HfSiO4 (space group I41/amd) | DFT (r2SCAN) (remark: doubtful) | mean electron effective mass: 4.68 electron masses